{"compound": "Li2CdSiSe3Te", "space_group": "Cm", "method": "DFT (PBEsol)", "volume of the conventional unit cell [Å³]": 396.8, "number of atoms in the cell": 16}
{"compound": "ordered GaTe0.5Se0.5", "space_group": "P63mc", "method": "vdW-DF-C09", "volume of the conventional unit cell [Å³]": 221.5, "number of atoms in the cell": 8}
{"compound": "Au2Cu3", "space_group": "C2/m", "method": "EAM (force field)", "volume of the conventional unit cell (10 atoms) [Å³]": 140.4}
{"compound": "niobium", "method": "RPBE", "volume of the conventional unit cell [Å³]": 36.86, "number of atoms in the cell": 2}
{"compound": "CsNiSe2Tl", "space_group": "Imm2", "method": "r2SCAN+rVV10", "volume of the conventional unit cell [Å³]": 282.2, "number of atoms in the cell": 10}
{"compound": "K2SF2Cl4", "space_group": "I4/mmm", "method": "TPSS", "volume of the conventional unit cell [Å³]": 454.2, "number of formula units Z": 2}
{"compound": "As3Ga5PSb", "space_group": "R3m", "method": "PET-OMat-S (machine-learned potential)", "volume of the conventional unit cell (hexagonal axes) [Å³]": 732.0, "number of formula units Z": 3, "volume per atom [Å³]": 24.40}
{"compound": "Al8CaCr4", "space_group": "I4/mmm", "method": "DFT (r2SCAN)", "volume of the conventional unit cell [Å³]": 430.6, "number of atoms in the cell": 26}
{"compound": "Hf3NiSn3Zr2", "space_group": "P63/mcm", "method": "DFT (PBE)", "volume of the conventional unit cell (Z = 2) [Å³]": 374.2}
{"compound": "TaSiC2", "space_group": "P63mc", "method": "DFT (PBE)", "volume of the conventional unit cell [Å³]": 99.47, "number of formula units Z": 2}
{"compound": "SnPbS2", "space_group": "R-3m", "method": "MACE-MPA-0 (machine-learned potential)", "volume of the conventional unit cell (hexagonal axes) [Å³]": 314.2, "number of formula units Z": 3, "volume per atom [Å³]": 26.18}
{"compound": "laurite (ruthenium disulfide)", "method": "DFT (r2SCAN)", "volume of the conventional unit cell (Z = 4) [Å³]": 178.7}
{"compound": "Al4BaSe7", "space_group": "Pc", "method": "DFT (PBE)", "volume of the conventional unit cell [Å³]": 660.5, "number of atoms in the cell": 24}
{"compound": "Mg2CdZnTe2Se2", "space_group": "Pmm2", "method": "DFT (r2SCAN)", "volume of the conventional unit cell (8 atoms) [Å³]": 233.9}
{"compound": "AuPTe4Tl2", "space_group": "I-42m", "method": "r2SCAN+rVV10", "volume of the conventional unit cell (16 atoms) [Å³]": 481.1}
{"compound": "tetragonal RuTa", "method": "DFT (PBE)", "volume of the conventional unit cell [Å³]": 32.00, "number of formula units Z": 1}
{"compound": "B2K2S5", "space_group": "Pnma", "method": "r2SCAN+rVV10", "volume of the conventional unit cell [Å³]": 879.8, "number of atoms in the cell": 36, "volume per atom [Å³]": 24.44}
{"compound": "NiP2W", "space_group": "P63/mmc", "method": "PET-OMat-S (machine-learned potential)", "volume of the conventional unit cell [Å³]": 109.2, "number of formula units Z": 2}
{"compound": "AuNbSn2", "space_group": "P-3", "method": "DFT (r2SCAN)", "volume of the conventional unit cell (72 atoms) [Å³]": 1602}
{"compound": "ruthenium diselenide", "space_group": "P-3m1", "method": "rev-vdW-DF2", "volume of the conventional unit cell [Å³]": 58.31, "number of formula units Z": 1}
{"compound": "AsLaNNi", "space_group": "P4/nmm", "method": "DFT (r2SCAN)", "volume of the conventional unit cell (Z = 2) [Å³]": 147.3}
{"compound": "ordered GaP0.25As0.5Sb0.25", "space_group": "Pm", "method": "LAK", "volume of the conventional unit cell [Å³]": 198.2, "number of atoms in the cell": 8, "volume per atom [Å³]": 24.77}
{"compound": "LaPPtRh", "space_group": "P4/nmm", "method": "DFT (r2SCAN)", "volume of the conventional unit cell [Å³]": 153.7, "number of formula units Z": 2}
{"compound": "N8NbTi7", "space_group": "C2/m", "method": "DFT (PBEsol)", "volume of the conventional unit cell [Å³]": 302.7, "number of formula units Z": 2}
{"compound": "CSnTi3", "space_group": "Pm-3m", "method": "hybrid DFT (HSE06)", "volume of the conventional unit cell (Z = 1) [Å³]": 74.39, "volume per atom [Å³]": 14.88}
{"compound": "PtS3Te3Zr2", "space_group": "Cm", "method": "rVV10", "volume of the conventional unit cell [Å³]": 464.2, "number of atoms in the cell": 18, "volume per atom [Å³]": 25.79}
{"compound": "FeMoPSb", "space_group": "Pm", "method": "DFT (PBE)", "volume of the conventional unit cell (Z = 2) [Å³]": 125.9}
{"compound": "Bi2O8ReSc", "space_group": "P-1", "method": "DFT (r2SCAN)", "volume of the conventional unit cell (24 atoms) [Å³]": 362.6}
{"compound": "Os4Ru4Sn3Ta4Ti3W12", "space_group": "Cmmm", "method": "DFT (r2SCAN)", "volume of the conventional unit cell (60 atoms) [Å³]": 951.0, "volume per atom [Å³]": 15.85}
{"compound": "MoNi3O6", "space_group": "P-3m1", "method": "r2SCAN+U", "volume of the conventional unit cell (20 atoms) [Å³]": 214.6, "volume per atom [Å³]": 10.73}
{"compound": "NaGeN", "space_group": "P63mc", "method": "DFT (r2SCAN)", "volume of the conventional unit cell [Å³]": 84.54, "number of formula units Z": 2}
{"compound": "ordered SnS0.5Se0.5", "space_group": "R-3m", "method": "SevenNet-0 (machine-learned potential)", "volume of the conventional unit cell (hexagonal axes) [Å³]": 317.2, "number of atoms in the cell": 12, "volume per atom [Å³]": 26.43}